| Compound | Space group | Functional | Remark | Result |
|---|---|---|---|---|
| AgIn3 | R-3m | r²SCAN | - | unit cell volume (hexagonal axes, 12 atoms) 283.6 Å³ |
| orthorhombic GaAlP<sub>2</sub> (gallium aluminum phosphide) | No. 25 | r²SCAN | - | cell volume 244.9 Å³; number of formula units Z 3; volume per atom 20.41 Å³ |
| GaFeN8 | P-1 | SevenNet-l3i5 (machine-learned potential) | - | unit cell volume (Z = 1) 76.30 Å³; volume per atom 7.630 Å³ |
| rhombohedral Hf1 Nb1 O4 | R3̄m, #166 | CHGNet 0.3.0 (machine-learned potential) | - | volume of the unit cell (hexagonal axes, 18 atoms) 194.6 Å³ |
| hexagonal ZrMoN<sub>2</sub> (zirconium molybdenum nitride) | No. 187 | PBE | - | cell volume V (4 atoms) 51.55 Å³ |
| MnCo2In3 | P4/mmm | HSEsol | doubtful | unit cell volume (6 atoms) 101.3 Å³ |
| hexagonal V<sub>4</sub>SiC<sub>2</sub> | No. 194 | r²SCAN | - | unit cell volume (Z = 2) 155.4 Å³ |
| Cs2SbOF5 | I4mm | SevenNet-l3i5 (machine-learned potential) | - | volume of the conventional unit cell (18 atoms) 418.5 Å³; volume per atom 23.25 Å³ |
| trigonal Cl9 Cs3 Na1 Sc2 | P3̄m1, #164 | r2SCAN+rVV10 | - | unit-cell volume (15 atoms) 417.9 Å³; volume per atom 27.86 Å³ |
| hexagonal Dy1 Ga2 Ni3 | P6̄2m, #189 | PBE | - | unit cell volume (18 atoms) 271.1 Å³ |
| tetragonal Na<sub>2</sub>ClI | No. 122 | r²SCAN | - | conventional cell volume 577.6 Å³; number of formula units Z 4 |
| rhombohedral SnNb<sub>6</sub>S<sub>14</sub> (tin niobium sulfide) | No. 146 | r2SCAN+rVV10 | - | unit cell volume (hexagonal axes) 1266 Å³; number of atoms in the cell 63 |
| CaLa2InS | P4/mmm | MACE-MPA-0 (machine-learned potential) | - | unit cell volume (5 atoms) 162.5 Å³ |
| tetragonal Nd-Cu-Ga compound Nd<sub>2</sub>Cu<sub>3</sub>Ga<sub>5</sub> | No. 115 | r²SCAN | - | unit cell volume 180.4 Å³; number of formula units Z 1; volume per atom 18.04 Å³ |
| hexagonal YFe<sub>6</sub>Si<sub>6</sub> (yttrium iron silicide) | No. 191 | PBEsol | - | cell volume (13 atoms) 159.1 Å³ |
| FeB | Pnma | PBEsol | - | unit cell volume (Z = 4) 61.68 Å³ |
| 4H-strontium manganese trioxide | No. 194 | PBEsol | not the ground state | cell volume V (Z = 4) 230.7 Å³; volume per atom 11.53 Å³ |
| orthorhombic Mg-Au-Al compound Mg<sub>2</sub>Au<sub>4</sub>Al<sub>3</sub> | No. 64 | r²SCAN | - | unit cell volume 643.0 Å³; number of atoms in the cell 36 |
| trigonal Ag<sub>2</sub>ZnSb (silver zinc antimonide) | No. 164 | r2SCAN+rVV10 | - | volume of the unit cell 1584 Å³; number of formula units Z 20 |
| tetragonal V-Mo compound V<sub>2</sub>Mo | No. 139 | SevenNet-0 (machine-learned potential) | - | unit cell volume 85.06 Å³; number of formula units Z 2 |
| trigonal VTaCN | No. 157 | PBEsol | - | unit cell volume 118.5 Å³; number of formula units Z 3 |
| monoclinic KTl<sub>3</sub>CO<sub>3</sub>Cl<sub>2</sub> | No. 6 | r2SCAN+rVV10 | - | unit cell volume (10 atoms) 219.5 Å³ |
| rhombohedral Sr<sub>2</sub>CmTaO<sub>6</sub> | No. 146 | r²SCAN | - | volume of the unit cell (hexagonal axes) 444.3 Å³; number of atoms in the cell 30 |
| rhombohedral B6 Dy1 Ni12 | R3̄m, #166 | PBE | - | volume of the unit cell (hexagonal axes) 571.7 Å³; number of atoms in the cell 57; volume per atom 10.03 Å³ |
| CsCuCdS2 | Cmme | vdW-DF2 | - | volume of the unit cell 602.9 Å³; number of formula units Z 4; volume per atom 30.15 Å³ |
| trigonal MgB<sub>2</sub>C<sub>2</sub> | No. 164 | r²SCAN | - | cell volume V (Z = 1) 36.85 Å³ |
| half-Heusler LiInSn | F-43m | PBE | - | unit cell volume (Z = 4) 311.5 Å³ |
| trigonal BaPd<sub>5</sub>H<sub>6</sub> (barium palladium hydride) | No. 156 | r²SCAN | - | unit cell volume 140.6 Å³; number of atoms in the cell 12; volume per atom 11.72 Å³ |
| rhombohedral Cr-Al-Ga compound CrAlGa<sub>3</sub> | No. 166 | HSE06 | - | cell volume V (hexagonal axes, 15 atoms) 263.8 Å³ |
| hexagonal Ta-Al compound TaAl<sub>2</sub> | No. 181 | EAM (force field) | - | cell volume V 156.9 Å³; number of atoms in the cell 9 |
| trigonal Ga<sub>3</sub>NPAs | No. 156 | LDA | - | volume of the conventional unit cell 106.3 Å³; number of formula units Z 1 |
| CuPt-ordered GaInSb<sub>2</sub> | - | PBE | - | unit cell volume (hexagonal axes) 399.2 Å³; number of formula units Z 3; volume per atom 33.27 Å³ |